Simulation summary

Formula; Symmetry; Case; Method; Remark; Result
Ag₂GeIn₂Se₆; #9; -; r2SCAN + SOC; The undoped crystal's own electrons and holes change the coefficient by 10 μV/K or more up to 10¹⁹ per cm³ at 900 K, and the second set's often at heavier doping and lower temperature too. Those values, of which some even have their sign reversed, hang on the gap, and on giving electrons and holes the same relaxation time. r2SCAN usually makes a gap too narrow. HSE06 gives these bands a gap of 1.34 eV; "undoped Seebeck coefficient (best conducting, 600 K) -577 μV/K; undoped Seebeck coefficient (best conducting, 900 K) -427 μV/K; undoped Seebeck coefficient (second, 600 K) -590 μV/K; undoped Seebeck coefficient (second, 900 K) -407 μV/K; undoped Seebeck coefficient (third, 600 K) -500 μV/K; undoped Seebeck coefficient (third, 900 K) -358 μV/K"
Ge₂HfNi₉; #123; -; r²SCAN; -; states at Fermi level with spin-orbit coupling 0.41 per eV per atom
CRh₃Tm; #221; -; r²SCAN; -; "vibrational free energy (50 K) 38 meV/atom; vibrational free energy (100 K) 34 meV/atom; vibrational free energy (200 K) 15 meV/atom; vibrational free energy (298 K) -13 meV/atom; vibrational free energy (600 K) -142 meV/atom; vibrational free energy (1000 K) -372 meV/atom"
F₂FeO₈P₂V; #2; -; r2SCAN+U; -; computed least direct gap 1.53 eV
Ga₄La₂MgPd₃; #115; -; r²SCAN; -; "nearest neighbours (Pd–Ga) 2.51 Å; nearest neighbours (Mg–Ga) 2.68 Å; nearest neighbours (La–Pd) 3.28 Å"
C22H16Cd3N30S6; P-1; -; r2SCAN+rVV10; -; "electrons per atom (filled shells, H 1s) 0.7; band centre from the valence band top (filled shells, H 1s) -7.87 eV; electrons per atom (filled shells, S 3p) 4.3; band centre from the valence band top (filled shells, S 3p) -1.92 eV"
RuTaV₂; #216; -; GGA-PBEsol; -; "density of states within about 0.2 eV of the Fermi level 0.614 states/eV per atom; mean Fermi velocity 4.538 10⁵ m/s; shear modulus (Hill average) 93.07 GPa; Young's modulus (Hill average) 247.5 GPa; elastic constant C11 416.6 GPa; elastic constant C12 155.4 GPa"
Ba₂BiLaO₆; #12; vacancy on the oxygen sublattice (VO), on the 4i (0.27, 0, 0.19) site; r2SCAN with HSE06 band edges; further charges may be stable; "zero phonon line (hole capture at charge 0) 2.13 eV; mean phonon energy (hole capture at charge 0) 45 meV"